[r2SCAN] L12 Mn3Ir, dilute Si dopant (remark: it replaces Mn; with a chemical potential of -0.23 eV for the replaced atom): enthalpy of dissolution of the solute from its elemental form = -0.54 eV
[r²SCAN+rVV10] HgTe (space group F-43m), dilute Sr solute (remark: it replaces Hg; with a chemical potential of -0.32 eV for the replaced atom): enthalpy of dissolution of the solute from its elemental form = -2.71 eV